[PBEsol, quasi-harmonic to first order, at constant pressure, with the electrons' part, if any] orthorhombic barium aluminum silicide BaAl₂Si₂ (space group Pnma): PBEsol specific heat at constant pressure at 300 K = 113.5 J/(mol K)
[PBEsol, quasi-harmonic to first order, at constant pressure, with the electrons' part, if any] cubic magnesium rhodium arsenide Mg₅Rh₈As₃ (space group Pm3̄m): PBEsol specific heat at constant pressure at 300 K = 387 J/(mol K)
[PBEsol, quasi-harmonic to first order, at constant pressure, with the electrons' part, if any] hexagonal scandium copper germanide ScCuGe (space group P6̄2m): PBEsol specific heat at constant pressure at 300 K = 71.7 J/(mol K)
[PBEsol, quasi-harmonic to first order, at constant pressure, with the electrons' part, if any] trigonal intermetallic LiNi₂Ga₃ (space group P3̄m1): PBEsol specific heat at constant pressure at 300 K = 142.8 J/(mol K)
[PBEsol, quasi-harmonic to first order, at constant pressure, with the electrons' part, if any] K2SrP4O12 (space group I-4): PBEsol specific heat at constant pressure at 300 K = 331 J/(mol K)
[PBEsol, quasi-harmonic to first order, at constant pressure, with the electrons' part, if any] LiNO3 (space group R-3c): PBEsol specific heat at constant pressure at 300 K = 87.0 J/(mol K); vs experiment: heat capacity = 80.12 J/(mol K) (298.15 K)
[PBEsol, quasi-harmonic to first order, at constant pressure] rhombohedral Hf₂BN (space group R3m): PBEsol specific heat at constant pressure at 300 K = 77.6 J/(mol K)
[PBEsol, quasi-harmonic to first order, at constant pressure] L12 hafnium trialuminide (HfAl3) (space group Pm3̄m): PBEsol specific heat at constant pressure at 300 K = 92.8 J/(mol K)
[PBEsol, quasi-harmonic to first order, at constant pressure, with the electrons' part, if any] tetragonal intermetallic TbTl (space group P4/mmm): PBEsol specific heat at constant pressure at 300 K = 51.8 J/(mol K)
[PBEsol, quasi-harmonic to first order, at constant pressure] α-ruthenium tetraphosphide (RuP4): PBEsol specific heat at constant pressure at 300 K = 101.5 J/(mol K)
[PBEsol, quasi-harmonic to first order, at constant pressure, with the electrons' part, if any] L12 LiAl₃: PBEsol specific heat at constant pressure at 300 K = 92.4 J/(mol K)
[PBEsol, quasi-harmonic to first order, at constant pressure, with the electrons' part, if any] hexagonal hafnium zirconium iridium nitride Hf₂Zr₃Ir₃N (space group P6₃/mcm): PBEsol specific heat at constant pressure at 300 K = 217.8 J/(mol K)
[PBEsol, quasi-harmonic to first order, at constant pressure, with the electrons' part, if any] monoclinic Mg₂Zn₃Si₄As₉ (space group C2): PBEsol specific heat at constant pressure at 300 K = 412 J/(mol K)
[PBEsol, quasi-harmonic to first order, at constant pressure, with the electrons' part, if any] chalcopyrite-type CuPN₂: PBEsol specific heat at constant pressure at 300 K = 65.6 J/(mol K)
[PBEsol, quasi-harmonic to first order, at constant pressure] orthorhombic praseodymium osmium iridium boride PrOsIrB₂ (space group Fdd2): PBEsol specific heat at constant pressure at 300 K = 102.5 J/(mol K)
[PBEsol, quasi-harmonic to first order, at constant pressure, with the electrons' part, if any] monoclinic samarium niobate (SmNbO4): PBEsol specific heat at constant pressure at 300 K = 117.6 J/(mol K)